Simulation summary

- triclinic CuRbI2Br6 (No. 2): r²SCAN+rVV10 E_hull 78 meV/atom, E_coh 2.18 eV/atom, ρ_calc 4.24 g cm⁻³, E_form (SOC) -0.507 eV/atom
- rhombohedral Rb2NiC2O6 (No. 166): r²SCAN+U E_hull 50 meV/atom, ρ_calc 4.07 g cm⁻³
- monoclinic PuTl2Li2S4 (No. 12): r²SCAN E_hull 27 meV/atom, E_coh 3.75 eV/atom, ρ_calc 6.30 g cm⁻³, E_form (SOC) -1.238 eV/atom
- tetragonal NbFr2I2Br4 (No. 139): r²SCAN+rVV10 E_hull 5 meV/atom, ρ_calc 5.37 g cm⁻³, E_form (SOC) -1.417 eV/atom
- monoclinic PuSrCs2O4 (No. 10): r²SCAN E_hull 0.0 meV/atom, E_coh 4.80 eV/atom, ρ_calc 6.86 g cm⁻³, E_form (SOC) -2.594 eV/atom
- monoclinic Ti2Y2SiO9 (No. 12): r²SCAN E_hull 45 meV/atom, E_coh 6.90 eV/atom, ρ_calc 4.59 g cm⁻³
- cubic ScLiCs2Cl6 (No. 225): r²SCAN+rVV10 E_hull 0.0 meV/atom, E_coh 3.99 eV/atom, ρ_calc 3.34 g cm⁻³
- RaMgBiH (P3m1): r²SCAN+rVV10 E_hull 0.0 meV/atom, E_coh 2.85 eV/atom, ρ_calc 6.83 g cm⁻³, E_form (SOC) -0.744 eV/atom
- orthorhombic AlMg2NaTe4 (No. 31): r²SCAN+rVV10 E_hull 18 meV/atom, E_coh 3.22 eV/atom, ρ_calc 3.74 g cm⁻³, E_form (SOC) -0.893 eV/atom
- Na9ScMo6O24 (R-3): r²SCAN E_hull 15 meV/atom, E_coh 5.21 eV/atom, ρ_calc 3.27 g cm⁻³
- chalconatronite (Na2Cu(CO3)2·3H2O): r²SCAN+U+rVV10 E_hull 8 meV/atom, ρ_calc 2.41 g cm⁻³; vs measured: density = 2.27 g/cm³ (chalconatronite, measured specific gravity)
- orthorhombic PbAg2GeS4 (No. 40): r²SCAN E_hull 0.0 meV/atom, E_coh 3.44 eV/atom, ρ_calc 5.68 g cm⁻³, E_form (SOC) -0.372 eV/atom; vs measured: PbAg2GeS4 (phase not stated): formation enthalpy = -303.6 kJ/mol, or -0.3933 eV/atom (298 K, saturated solid solution based on the compound, extrapolated from 240-290 C, EMF)
- triclinic C8H16Cl2O4Pu (No. 2): r²SCAN+rVV10 E_hull 180 meV/atom, E_coh 4.36 eV/atom, ρ_calc 2.56 g cm⁻³, E_form (SOC) -0.605 eV/atom
- Rb3KAu2Bi2 (Pm): r²SCAN+rVV10 E_hull 2 meV/atom, E_coh 2.50 eV/atom, ρ_calc 6.18 g cm⁻³, E_form (SOC) -0.463 eV/atom
- monoclinic Pb2Cs2SeS2 (No. 12): r²SCAN+rVV10 E_hull 25 meV/atom, E_coh 3.33 eV/atom, ρ_calc 5.61 g cm⁻³, E_form (SOC) -0.912 eV/atom
- AgScPuS4 (Imma): r²SCAN E_hull 0.0 meV/atom, E_coh 4.74 eV/atom, ρ_calc 5.29 g cm⁻³, E_form (SOC) -1.616 eV/atom